r2SCAN gives Al2 In1 N3 [I-4m2] a unit cell volume of 143.5 Å³ and a number of atoms in the cell of 12.
PBEsol gives In2GaN3 [Cm] a unit cell volume (Z = 4) of 336.8 Å³ and a volume per atom of 14.03 Å³.
r2SCAN+U predicts that As1 Cr1 O6 Rh1 [P-31c] has a unit cell volume (Z = 2) of 173.3 Å³.
r2SCAN predicts that Sc2MgAg2 [P4/mbm] has a unit cell volume (Z = 2) of 209.0 Å³.
PBEsol predicts that Nb2Co3Ni3 [C222] has a unit cell volume (Z = 2) of 189.3 Å³ and a volume per atom of 11.83 Å³.
r2SCAN+rVV10 predicts that C15H9ClO2 [P-1] has a unit cell volume of 556.7 Å³ and a number of atoms in the cell of 54.
rev-vdW-DF2 predicts that Hf1 S1 Se1 [P3m1] has a unit cell volume of 70.15 Å³ and a number of formula units Z of 1.
PBEsol gives MgZn3O4 [C2/m] a unit cell volume of 397.0 Å³ and a number of atoms in the cell of 32.